Computed values

When C14H12CdN8S2 (space group C2/c) is calculated with DFT-HSE06, the theoretical electronic band gap is 4.63 eV.